First-principles data

C4Cl3CoO4Sn in R3 | HSE06+BSE | energy of the lowest bright exciton: 3.373 eV
rhombohedral SrB2PtO6 in R-3, #148 | HSE06+BSE | energy of the lowest bright exciton: 3.619 eV
NaRhO2 in R3m | HSE06+BSE | energy of the lowest bright exciton: 2.861 eV
orthorhombic C4H16Cl6N2Pt in Immm, #71 | G0W0+BSE | energy of the lowest bright exciton: 4.086 eV
2H-NiBaO3, (11-20)-plane biaxial strain: +2%, cell clamped out of plane | HSE06+BSE | energy of the lowest bright exciton: 2.699 eV